Simulation summary

| crystal | space group | functional | calculated band gap with SOC [eV] |
|---|---|---|---|
| Y6SrTe8 | Fm-3m | HSE06 | 0.00 |
| InPd5Sb | P4/mmm | HSE06 | 0.00 |
| AlHfB4 | Immm | r²SCAN | 0.00 |
| V2AgTe4 | I4_1/amd | r2SCAN+rVV10 | 0.00 |
| YSc2Au4Zn | R-3m | r²SCAN | 0.00 |
| ThRu | Cmcm | r²SCAN | 0.00 |
| Au3Pd2Ca | P6/mmm | r²SCAN | 0.00 |
| Sn2P3O10 | P2_1/m | HSE06 | 0.00 |